DFT results

Th<sub>3</sub>Si<sub>4</sub> (space group Immm) / DFT (r2SCAN) / net moment: 0.00 μB/formula unit
GdAu<sub>2</sub>Li (space group Fm-3m) / TASK (remark: another spin order may be lower) / net moment: 8.06 μB/formula unit
Fe<sub>4</sub>Co<sub>9</sub>Be<sub>3</sub> (space group P4/mmm) / revTPSS / net moment: 22.97 μB/formula unit
Na<sub>2</sub>FeSnSe<sub>4</sub> (space group I-4) / hybrid DFT (HSE06) (remark: not the ground state) / net moment: 0.00 μB/formula unit
CaMgSn<sub>3</sub>O<sub>8</sub> (space group P6<sub>3</sub>mc) / DFT (r2SCAN) / net moment: 0.00 μB/formula unit
Zn<sub>2</sub>BeN<sub>2</sub> (space group P6<sub>3</sub>/mmc) / DFT (r2SCAN) / net moment: 0.00 μB/formula unit
CuCrAsO<sub>6</sub> (space group P4<sub>2</sub>nm) / r²SCAN+U / net moment: 0.00 μB/formula unit
NaNpBr<sub>4</sub> (space group Imma) / r²SCAN+rVV10 / net moment: 0.00 μB/formula unit
TiNb<sub>3</sub>O<sub>6</sub> (space group R-3) / DFT (r2SCAN) / net moment: 0.00 μB/formula unit
YIF<sub>8</sub> (space group P1) / r²SCAN+rVV10 / net moment: 0.00 μB/formula unit
ZrGeO<sub>4</sub> (space group F-43m) / DFT (r2SCAN) / net moment: 0.00 μB/formula unit
Gd<sub>2</sub>RhAl<sub>3</sub> (space group P6<sub>3</sub>/mmc) / DFT (PBE) / net moment: 14.59 μB/formula unit
BaB8C (space group P4/mmm) / DFT (PBE) / net moment: 0.00 μB/formula unit
LuCu<sub>3</sub>Mn<sub>4</sub>O<sub>12</sub> (space group Im-3) / DFT (r2SCAN) / net moment: 10.0 μB/formula unit
Sc2CrC3 (space group Pbam) / DFT (r2SCAN) / net moment: 1.10 μB/formula unit
CoTiO3 (space group R-3) / hybrid DFT (HSE06) (remark: other calculations of this phase find no net moment) / net moment: 3.0 μB/formula unit
WReB (space group Fmmm) / DFT (r2SCAN) / net moment: 0.00 μB/formula unit
Zr2ReTc3 (space group P63/mmc) / DFT (r2SCAN) / net moment: 0.00 μB/formula unit
Ag<sub>24</sub>FeSb<sub>7</sub>O<sub>32</sub> (space group P1) / HSEsol (remark: the magnetic order is undecided) / net moment: 3.00 μB/formula unit
Tl<sub>3</sub>(CO<sub>3</sub>)F (space group P6<sub>3</sub>/m) / DFT (r2SCAN) / net moment: 0.00 μB/formula unit
HfTiMn<sub>4</sub> (space group R3m) / DFT (r2SCAN) / net moment: 4.00 μB/formula unit
MoGeBi (space group P2/c) / r²SCAN+rVV10 / net moment: 0.00 μB/formula unit
Cu<sub>26</sub>Pb (space group Fm-3m) / DFT (r2SCAN) / net moment: 0.00 μB/formula unit
Ti<sub>5</sub>V<sub>3</sub>O<sub>16</sub> (space group P1) / HSE12s (remark: another spin order may be lower) / net moment: 3.00 μB/formula unit